Computed values

| Compound | Symmetry | Method | Result |
|---|---|---|---|
| BaSrMnSe₃ | Pnma | r²SCAN+rVV10 | unit-cell volume 683.3 Å³; number of formula units Z 4; volume per atom 28.47 Å³ |
| Ca₂NiSi₃ | P-62m | PBEsol | unit-cell volume (18 atoms) 341.4 Å³ |
| N-niobia | - | r²SCAN+rVV10 | unit-cell volume (112 atoms) 1573 Å³ |
| KAu₃S₂ | P-3m1 | HSE06 | unit-cell volume 176.0 Å³; number of formula units Z 1 |
| ordered In₀.₅Al₀.₅Sb | Cmmm | PET-OMAD-S (machine-learned potential) | unit-cell volume 206.9 Å³; number of atoms in the cell 8 |
| ordered Cd₀.₈Hg₀.₂S₀.₂Te₀.₈ | R3m | PBEsol+D3 | unit-cell volume (hexagonal axes, 30 atoms) 954.9 Å³ |
| HgZn2Be7Te10 | C2 | r²SCAN+rVV10 | unit-cell volume 986.4 Å³; number of formula units Z 2 |
| CsRb₃AuBr₃ | Amm2 | PET-OMat-S (machine-learned potential) | unit-cell volume (Z = 2) 728.2 Å³ |
| Pd₂TiO₆ | P2₁/m | r2SCAN | unit-cell volume (18 atoms) 209.2 Å³; volume per atom 11.62 Å³ |
| Ag₂Cr₃TaS₈ | P222₁ | r2SCAN | unit-cell volume (28 atoms) 540.4 Å³ |
| Ca6Bi2S3 | C2/m | r²SCAN+rVV10 | unit-cell volume (22 atoms) 659.8 Å³ |
| Cd₄S₃Se | P3m1 | r²SCAN+SOC | unit-cell volume 209.7 Å³; number of formula units Z 1 |